DFT results

Crystal & Space group & Theory & Result & experimental value \\
\hline
Yb2Fe17 & P63/mmc & r2SCAN & energy above the convex hull 58 meV atom⁻¹; cohesive energy (E$_{coh}$) 4.33 eV per atom; total density of states (TDOS) at E$_{F}$ 0.87 per eV per atom; bare Sommerfeld coefficient 39.1 mJ/(mol K²); mass density 8.26 g/cm³; spin-orbit-corrected formation energy per atom 0.044 eV per atom & density 8.508 g/cm³ (Th2Ni17 type, X-ray density) \\
orthorhombic MgHf$_{2}$TiN$_{4}$ & Imma & r2SCAN & energy above the convex hull 51 meV atom⁻¹; cohesive energy (E$_{coh}$) 6.55 eV per atom; total density of states (TDOS) at E$_{F}$ 0.27 per eV per atom; bare Sommerfeld coefficient 5.04 mJ/(mol K²); mass density 9.34 g/cm³; spin-orbit-corrected formation energy per atom -1.766 eV per atom & - \\
orthorhombic ThTc$_{4}$Ge$_{2}$ & Cmmm & r2SCAN & energy above the convex hull 0.0 meV atom⁻¹; cohesive energy (E$_{coh}$) 6.01 eV per atom; total density of states (TDOS) at E$_{F}$ 0.52 per eV per atom; bare Sommerfeld coefficient 8.61 mJ/(mol K²); mass density 10.48 g/cm³; spin-orbit-corrected formation energy per atom -0.476 eV per atom & - \\
orthorhombic Tm$_{3}$Rh$_{3}$Ga$_{8}$ & Immm & r2SCAN & energy above the convex hull 39 meV atom⁻¹; total density of states (TDOS) at E$_{F}$ 0.50 per eV per atom; bare Sommerfeld coefficient 16.7 mJ/(mol K²); mass density 9.35 g/cm³ & - \\
Zr4Ti2Ga3N3 & C2/c & r2SCAN & energy above the convex hull 64 meV atom⁻¹; cohesive energy (E$_{coh}$) 5.86 eV per atom; total density of states (TDOS) at E$_{F}$ 0.38 per eV per atom; bare Sommerfeld coefficient 10.7 mJ/(mol K²); mass density 6.59 g/cm³ & - \\
cubic AgNi$_{5}$Se$_{8}$ & F$\bar{4}$3m & r2SCAN & energy above the convex hull 32 meV atom⁻¹; cohesive energy (E$_{coh}$) 3.61 eV per atom; total density of states (TDOS) at E$_{F}$ 0.52 per eV per atom; bare Sommerfeld coefficient 17.1 mJ/(mol K²); mass density 6.52 g/cm³ & - \\
cubic UCr$_{2}$Al$_{20}$ & Fd$\bar{3}$m & r2SCAN & energy above the convex hull 0.0 meV atom⁻¹; cohesive energy (E$_{coh}$) 3.81 eV per atom; total density of states (TDOS) at E$_{F}$ 0.47 per eV per atom; bare Sommerfeld coefficient 25.3 mJ/(mol K²); mass density 3.99 g/cm³; spin-orbit-corrected formation energy per atom -0.145 eV per atom & - \\
Ta10TeSe3 & P4mm & r2SCAN+rVV10 & energy above the convex hull 10 meV atom⁻¹; cohesive energy (E$_{coh}$) 7.11 eV per atom; total density of states (TDOS) at E$_{F}$ 0.61 per eV per atom; bare Sommerfeld coefficient 20.0 mJ/(mol K²); mass density 13.34 g/cm³; spin-orbit-corrected formation energy per atom -0.402 eV per atom & - \\
orthorhombic Rh$_{3}$SnBi$_{2}$ & Cmcm & r2SCAN & energy above the convex hull 8 meV atom⁻¹; cohesive energy (E$_{coh}$) 4.32 eV per atom; total density of states (TDOS) at E$_{F}$ 0.48 per eV per atom; bare Sommerfeld coefficient 6.78 mJ/(mol K²); mass density 11.51 g/cm³; spin-orbit-corrected formation energy per atom -0.236 eV per atom & - \\
Ni3Fe(PO4)4 & Pm & r2SCAN+U & energy above the convex hull 117 meV atom⁻¹; total density of states (TDOS) at E$_{F}$ 0.12 per eV per atom; bare Sommerfeld coefficient 7.0 mJ/(mol K²); mass density 3.93 g/cm³ & - \\
tetragonal Ba$_{2}$RhAuGe & P4/nmm & r2SCAN & energy above the convex hull 64 meV atom⁻¹; cohesive energy (E$_{coh}$) 4.08 eV per atom; total density of states (TDOS) at E$_{F}$ 0.73 per eV per atom; bare Sommerfeld coefficient 8.55 mJ/(mol K²); mass density 6.88 g/cm³; spin-orbit-corrected formation energy per atom -0.710 eV per atom & - \\
tetragonal Mg$_{3}$Pt$_{2}$Ag & P4/mmm & r2SCAN & energy above the convex hull 17 meV atom⁻¹; cohesive energy (E$_{coh}$) 3.90 eV per atom; total density of states (TDOS) at E$_{F}$ 0.26 per eV per atom; bare Sommerfeld coefficient 3.66 mJ/(mol K²); mass density 9.68 g/cm³; spin-orbit-corrected formation energy per atom -0.649 eV per atom & - \\